compound  symmetry  method  result  expt.
CrPN3  Amm2  r2SCAN meta-GGA  E_above_hull 157 meV atom⁻¹; cohesive energy per atom 4.66 eV/atom; total DOS at the Fermi energy 0.22 per eV per atom; bare Sommerfeld coefficient 2.65 mJ/(mol K²); mass per unit volume 3.47 g/cm^3  -
Zr4NbRu5  P4/mmm  r2SCAN meta-GGA  E_above_hull 23 meV atom⁻¹; cohesive energy per atom 6.68 eV/atom; total DOS at the Fermi energy 0.40 per eV per atom; bare Sommerfeld coefficient 9.5 mJ/(mol K²); mass per unit volume 9.43 g/cm^3  -
Ba6Rh2Au  C2/m  r2SCAN meta-GGA  E_above_hull 46 meV atom⁻¹; cohesive energy per atom 3.25 eV/atom; total DOS at the Fermi energy 0.74 per eV per atom; bare Sommerfeld coefficient 15.66 mJ/(mol K²); mass per unit volume 5.09 g/cm^3; heat of formation with spin-orbit effects included -0.300 eV/atom  -
eta-Mn3N2  -  r2SCAN meta-GGA  E_above_hull 0.0 meV atom⁻¹; cohesive energy per atom 4.44 eV/atom; total DOS at the Fermi energy 0.28 per eV per atom; bare Sommerfeld coefficient 3.30 mJ/(mol K²); mass per unit volume 6.05 g/cm^3  -
TiFe5  Cmmm  r2SCAN meta-GGA  E_above_hull 31 meV atom⁻¹; cohesive energy per atom 4.75 eV/atom; total DOS at the Fermi energy 0.65 per eV per atom; bare Sommerfeld coefficient 9.24 mJ/(mol K²); mass per unit volume 7.44 g/cm^3  -
Ag6SnTe4  Fmm2  r²SCAN+rVV10  E_above_hull 75 meV atom⁻¹; cohesive energy per atom 3.00 eV/atom; total DOS at the Fermi energy 0.007 per eV per atom; bare Sommerfeld coefficient 0.18 mJ/(mol K²); mass per unit volume 7.69 g/cm^3; heat of formation with spin-orbit effects included -0.038 eV/atom  -
Pd3La2Ca2  R-3m  r2SCAN meta-GGA  E_above_hull 63 meV atom⁻¹; cohesive energy per atom 4.13 eV/atom; total DOS at the Fermi energy 0.71 per eV per atom; bare Sommerfeld coefficient 11.69 mJ/(mol K²); mass per unit volume 6.09 g/cm^3  -
BaFeAl4  Pmma  r2SCAN meta-GGA  E_above_hull 59 meV atom⁻¹; cohesive energy per atom 3.73 eV/atom; total DOS at the Fermi energy 0.56 per eV per atom; bare Sommerfeld coefficient 7.92 mJ/(mol K²); mass per unit volume 3.94 g/cm^3  -
NbFeRhGa  F-43m  r2SCAN meta-GGA  E_above_hull 71 meV atom⁻¹; cohesive energy per atom 5.25 eV/atom; total DOS at the Fermi energy 0.32 per eV per atom; bare Sommerfeld coefficient 3.00 mJ/(mol K²); mass per unit volume 9.38 g/cm^3  -
Hf4SrS8  R-3m  r2SCAN meta-GGA  E_above_hull 0.0 meV atom⁻¹; cohesive energy per atom 5.83 eV/atom; total DOS at the Fermi energy 0.32 per eV per atom; bare Sommerfeld coefficient 9.8 mJ/(mol K²); mass per unit volume 5.44 g/cm^3; heat of formation with spin-orbit effects included -1.914 eV/atom  -
SnMoSb  Fddd  r2SCAN meta-GGA  E_above_hull 127 meV atom⁻¹; cohesive energy per atom 3.70 eV/atom; total DOS at the Fermi energy 0.73 per eV per atom; bare Sommerfeld coefficient 5.16 mJ/(mol K²); mass per unit volume 8.80 g/cm^3; heat of formation with spin-orbit effects included 0.118 eV/atom  -
PtBiTeO6  P-31c  r2SCAN meta-GGA  E_above_hull 106 meV atom⁻¹; cohesive energy per atom 3.95 eV/atom; total DOS at the Fermi energy 0.20 per eV per atom; bare Sommerfeld coefficient 4.14 mJ/(mol K²); mass per unit volume 8.41 g/cm^3; heat of formation with spin-orbit effects included -0.876 eV/atom  -
PdRh3B2  Pm  r2SCAN meta-GGA  E_above_hull 32 meV atom⁻¹; cohesive energy per atom 5.77 eV/atom; total DOS at the Fermi energy 0.71 per eV per atom; bare Sommerfeld coefficient 10.02 mJ/(mol K²); mass per unit volume 9.99 g/cm^3  -
L12 PdNi3  -  r2SCAN meta-GGA  E_above_hull 44 meV atom⁻¹; cohesive energy per atom 4.48 eV/atom; total DOS at the Fermi energy 1.24 per eV per atom; bare Sommerfeld coefficient 11.68 mJ/(mol K²); mass per unit volume 9.99 g/cm^3  -
Cu5Y6  Immm  r2SCAN meta-GGA  E_above_hull 71 meV atom⁻¹; cohesive energy per atom 4.17 eV/atom; total DOS at the Fermi energy 0.68 per eV per atom; bare Sommerfeld coefficient 17.6 mJ/(mol K²); mass per unit volume 5.75 g/cm^3  -
AuPd4Y5  P4/mmm  r2SCAN meta-GGA  E_above_hull 39 meV atom⁻¹; cohesive energy per atom 4.93 eV/atom; total DOS at the Fermi energy 0.58 per eV per atom; bare Sommerfeld coefficient 13.7 mJ/(mol K²); mass per unit volume 8.15 g/cm^3; heat of formation with spin-orbit effects included -0.895 eV/atom  -
ScPaMoO6  P-31c  r2SCAN meta-GGA  E_above_hull 213 meV atom⁻¹; cohesive energy per atom 6.77 eV/atom; total DOS at the Fermi energy 0.03 per eV per atom; bare Sommerfeld coefficient 0.72 mJ/(mol K²); mass per unit volume 6.75 g/cm^3; heat of formation with spin-orbit effects included -3.101 eV/atom  -
NiRuGa2  Fm-3m  r2SCAN meta-GGA  E_above_hull 59 meV atom⁻¹; cohesive energy per atom 4.50 eV/atom; total DOS at the Fermi energy 0.44 per eV per atom; bare Sommerfeld coefficient 4.16 mJ/(mol K²); mass per unit volume 9.73 g/cm^3  -
Al5Mo  R-3c  r2SCAN meta-GGA  E_above_hull 8 meV atom⁻¹; cohesive energy per atom 4.19 eV/atom; total DOS at the Fermi energy 0.23 per eV per atom; bare Sommerfeld coefficient 3.24 mJ/(mol K²); mass per unit volume 4.22 g/cm^3  Al5Mo (phase not stated): density = 3.981 g/cm³ (X-ray)
PaCeLi2Se4  P2/m  r2SCAN meta-GGA  E_above_hull 40 meV atom⁻¹; cohesive energy per atom 4.64 eV/atom; total DOS at the Fermi energy 0.26 per eV per atom; bare Sommerfeld coefficient 4.88 mJ/(mol K²); mass per unit volume 5.91 g/cm^3; heat of formation with spin-orbit effects included -1.688 eV/atom  -
ZrY2CaN4  P2/m  r2SCAN meta-GGA  E_above_hull 80 meV atom⁻¹; cohesive energy per atom 6.18 eV/atom; total DOS at the Fermi energy 0.011 per eV per atom; bare Sommerfeld coefficient 0.24 mJ/(mol K²); mass per unit volume 5.46 g/cm^3  -
AgTe2  Pa-3  r²SCAN+rVV10  E_above_hull 10 meV atom⁻¹; cohesive energy per atom 2.76 eV/atom; total DOS at the Fermi energy 0.59 per eV per atom; bare Sommerfeld coefficient 4.14 mJ/(mol K²); mass per unit volume 7.15 g/cm^3; heat of formation with spin-orbit effects included -0.032 eV/atom  -
Al3AgY2  Cm  r2SCAN meta-GGA  E_above_hull 21 meV atom⁻¹; cohesive energy per atom 4.15 eV/atom; total DOS at the Fermi energy 0.46 per eV per atom; bare Sommerfeld coefficient 6.54 mJ/(mol K²); mass per unit volume 4.75 g/cm^3  -
In6Ni5Y7Ge3  P-6  r2SCAN meta-GGA  E_above_hull 0.0 meV atom⁻¹; cohesive energy per atom 4.43 eV/atom; total DOS at the Fermi energy 0.36 per eV per atom; bare Sommerfeld coefficient 17.6 mJ/(mol K²); mass per unit volume 6.98 g/cm^3  -
Ni2IrCu  Pmm2  r2SCAN meta-GGA  E_above_hull 68 meV atom⁻¹; cohesive energy per atom 5.02 eV/atom; total DOS at the Fermi energy 1.01 per eV per atom; bare Sommerfeld coefficient 9.56 mJ/(mol K²); mass per unit volume 13.1 g/cm^3; heat of formation with spin-orbit effects included 0.046 eV/atom  -
FeMnCr2  F-43m  r2SCAN meta-GGA  E_above_hull 175 meV atom⁻¹; cohesive energy per atom 3.54 eV/atom; total DOS at the Fermi energy 0.74 per eV per atom; bare Sommerfeld coefficient 6.96 mJ/(mol K²); mass per unit volume 7.09 g/cm^3  -
Sn2In9Sr3  Immm  r2SCAN meta-GGA  E_above_hull 33 meV atom⁻¹; cohesive energy per atom 2.79 eV/atom; total DOS at the Fermi energy 0.39 per eV per atom; bare Sommerfeld coefficient 12.9 mJ/(mol K²); mass per unit volume 6.29 g/cm^3; heat of formation with spin-orbit effects included -0.396 eV/atom  -
Sc5GeSb2  Pnma  r2SCAN meta-GGA  E_above_hull 0.0 meV atom⁻¹; cohesive energy per atom 4.60 eV/atom; total DOS at the Fermi energy 0.76 per eV per atom; bare Sommerfeld coefficient 14.40 mJ/(mol K²); mass per unit volume 5.04 g/cm^3; heat of formation with spin-orbit effects included -0.963 eV/atom  -
BiHf2Sc2Sb  I4mm  r2SCAN meta-GGA  E_above_hull 84 meV atom⁻¹; cohesive energy per atom 4.87 eV/atom; total DOS at the Fermi energy 0.92 per eV per atom; bare Sommerfeld coefficient 13.02 mJ/(mol K²); mass per unit volume 9.25 g/cm^3; heat of formation with spin-orbit effects included -0.582 eV/atom  -
CoRuAl2  P4/mmm  r2SCAN meta-GGA  E_above_hull 27 meV atom⁻¹; cohesive energy per atom 5.17 eV/atom; total DOS at the Fermi energy 0.48 per eV per atom; bare Sommerfeld coefficient 4.52 mJ/(mol K²); mass per unit volume 7.15 g/cm^3  -
CoZr2Si  Pmc21  r2SCAN meta-GGA  E_above_hull 70 meV atom⁻¹; cohesive energy per atom 5.82 eV/atom; total DOS at the Fermi energy 0.52 per eV per atom; bare Sommerfeld coefficient 4.88 mJ/(mol K²); mass per unit volume 6.40 g/cm^3  -
NbPt8Zn2  C2/m  r2SCAN meta-GGA  E_above_hull 84 meV atom⁻¹; cohesive energy per atom 5.47 eV/atom; total DOS at the Fermi energy 0.73 per eV per atom; bare Sommerfeld coefficient 19.0 mJ/(mol K²); mass per unit volume 17.8 g/cm^3; heat of formation with spin-orbit effects included -0.464 eV/atom  -